With r²SCAN+rVV10, we obtain for VSe₃ (P2₁/m) a mean Bader charge (V) of 1.40 e and a mean Bader charge (Se) of -0.47 e.
Calculations on Ba₄GdTc₃O₁₂ (C2/m) with DFT-r2SCAN yield a mean Bader charge (Ba) of 1.62 e, a mean Bader charge (Gd) of 2.11 e, a mean Bader charge (Tc) of 2.07 e and a mean Bader charge (O) of -1.23 e.
Calculations on Mg2AgZn2 (C2/c) with DFT-r2SCAN yield a mean Bader charge (Mg) of 1.53 e, a mean Bader charge (Ag) of -1.42 e and a mean Bader charge (Zn) of -0.82 e.
Calculations on CaLaMg₂Sn₂ (P3̄m1) with DFT-r2SCAN yield a mean Bader charge (Ca) of 1.27 e, a mean Bader charge (La) of 1.28 e, a mean Bader charge (Mg) of 1.36 e and a mean Bader charge (Sn) of -2.63 e.
With DFT-r2SCAN, we obtain for Li₃Pd₂Ga₃ (R3m) a mean Bader charge (Li) of 0.85 e, a mean Bader charge (Pd) of -1.21 e and a mean Bader charge (Ga) of -0.04 e.
Calculations on Ba3RhIn3 (C2/m) with DFT-r2SCAN yield a mean Bader charge (Ba) of 1.12 e, a mean Bader charge (Rh) of -1.20 e and a mean Bader charge (In) of -0.72 e.
Calculations on α-dimagnesium tricarbide with DFT-r2SCAN yield a mean Bader charge (Mg) of 1.68 e and a mean Bader charge (C) of -1.12 e.
Calculations on WC-type ruthenium monoboride with DFT-r2SCAN yield a mean Bader charge (Ru) of 0.01 e and a mean Bader charge (B) of -0.01 e.
Calculations on buckhornite (Pb₂BiAuTe₂S₃) with r²SCAN+rVV10 yield a mean Bader charge (Pb) of 1.06 e, a mean Bader charge (Bi) of 1.32 e, a mean Bader charge (Au) of -0.30 e, a mean Bader charge (Te) of -0.10 e and a mean Bader charge (S) of -0.98 e.
Calculations on Fe₄Ir₂AlSi (P4̄m2) with DFT-r2SCAN yield a mean Bader charge (Fe) of 0.29 e, a mean Bader charge (Ir) of -1.94 e, a mean Bader charge (Al) of 2.07 e and a mean Bader charge (Si) of 0.66 e.
With DFT-r2SCAN, we obtain for BaIn3Sn2 (C2/m) a mean Bader charge (Ba) of 1.26 e, a mean Bader charge (In) of -0.01 e and a mean Bader charge (Sn) of -0.62 e.
Calculations on Y₃Ni₄Zn₄ (Immm) with DFT-r2SCAN yield a mean Bader charge (Y) of 1.64 e, a mean Bader charge (Ni) of -0.96 e and a mean Bader charge (Zn) of -0.27 e.
Calculations on Sr₃BiTe₄ (I4/mmm) with r²SCAN+rVV10 yield a mean Bader charge (Sr) of 1.48 e, a mean Bader charge (Bi) of 0.50 e and a mean Bader charge (Te) of -1.24 e.
Calculations on Mn₂AuBr₈ (C2/m) with r²SCAN+U+rVV10 yield a mean Bader charge (Mn) of 1.38 e, a mean Bader charge (Au) of 0.54 e and a mean Bader charge (Br) of -0.41 e.
With DFT-r2SCAN, we obtain for holmium orthotantalate (P2/c) a mean Bader charge (Ho) of 2.27 e, a mean Bader charge (Ta) of 2.98 e and a mean Bader charge (O) of -1.31 e.
Calculations on LaRhS (P-6m2) with DFT-r2SCAN yield a mean Bader charge (La) of 1.60 e, a mean Bader charge (Rh) of -0.58 e and a mean Bader charge (S) of -1.02 e.
With DFT-r2SCAN, we obtain for Ti2AlSn3 (Amm2) a mean Bader charge (Ti) of 1.11 e, a mean Bader charge (Al) of 0.49 e and a mean Bader charge (Sn) of -0.91 e.
With r²SCAN+rVV10, we obtain for Cs₂CaPaSe₄ (P2/m) a mean Bader charge (Cs) of 0.77 e, a mean Bader charge (Ca) of 1.51 e, a mean Bader charge (Pa) of 2.12 e and a mean Bader charge (Se) of -1.29 e.
Calculations on tetragonal spinel cobalt manganite with r²SCAN+U yield a mean Bader charge (Co) of 1.39 e, a mean Bader charge (Mn) of 1.81 e and a mean Bader charge (O) of -1.25 e.
Calculations on Y2Cu2O5 (C2/m) with r²SCAN+U yield a mean Bader charge (Y) of 2.24 e, a mean Bader charge (Cu) of 1.06 e and a mean Bader charge (O) of -1.32 e.
With DFT-r2SCAN, we obtain for Zr₁₃Zn₂ (P1̄) a mean Bader charge (Zr) of 0.20 e and a mean Bader charge (Zn) of -1.32 e.
With r²SCAN+rVV10, we obtain for K₂MgHf₂Te₆ (C2/m) a mean Bader charge (K) of 0.80 e, a mean Bader charge (Mg) of 1.65 e, a mean Bader charge (Hf) of 1.90 e and a mean Bader charge (Te) of -1.18 e.
With DFT-r2SCAN, we obtain for Sr₃OsO₆ (P1̄) a mean Bader charge (Sr) of 1.61 e, a mean Bader charge (Os) of 2.57 e and a mean Bader charge (O) of -1.23 e.
With DFT-r2SCAN, we obtain for BaNi₂Sn₂ (P4/nmm) a mean Bader charge (Ba) of 1.23 e, a mean Bader charge (Ni) of -0.48 e and a mean Bader charge (Sn) of -0.13 e.
Calculations on C14H14AgN5O3 (P2/c) with r²SCAN+rVV10 yield a mean Bader charge (Ag) of 0.63 e, a mean Bader charge (C) of 0.24 e, a mean Bader charge (O) of -0.58 e, a mean Bader charge (N) of -0.68 e and a mean Bader charge (H) of 0.08 e.
With DFT-r2SCAN, we obtain for Na₂Ba₄Mo₂O₁₁ (Amm2) a mean Bader charge (Na) of 0.87 e, a mean Bader charge (Ba) of 1.60 e, a mean Bader charge (Mo) of 2.78 e and a mean Bader charge (O) of -1.25 e.
With DFT-r2SCAN, we obtain for Ca₆Ge₅N₂ (Pmmn) a mean Bader charge (Ca) of 1.39 e, a mean Bader charge (Ge) of -0.93 e and a mean Bader charge (N) of -1.86 e.
With DFT-r2SCAN, we obtain for Cu₅Ge₂S₇ (Cc) a mean Bader charge (Cu) of 0.58 e, a mean Bader charge (Ge) of 1.33 e and a mean Bader charge (S) of -0.79 e.
With r²SCAN+rVV10, we obtain for Ra₂SiPo₂S₂ (P2₁/m) a mean Bader charge (Ra) of 1.49 e, a mean Bader charge (Si) of 1.61 e, a mean Bader charge (Po) of -0.85 e and a mean Bader charge (S) of -1.44 e.
With r²SCAN+rVV10, we obtain for Na3SbTe3 (P213) a mean Bader charge (Na) of 0.85 e, a mean Bader charge (Sb) of 0.50 e and a mean Bader charge (Te) of -1.01 e.
With DFT-r2SCAN, we obtain for BaRhIrB₂ (I4̄m2) a mean Bader charge (Ba) of 1.30 e, a mean Bader charge (Rh) of -0.34 e, a mean Bader charge (Ir) of -0.69 e and a mean Bader charge (B) of -0.13 e.
With r²SCAN+rVV10, we obtain for Rb₂KH₃ (Immm) a mean Bader charge (Rb) of 0.77 e, a mean Bader charge (K) of 0.79 e and a mean Bader charge (H) of -0.77 e.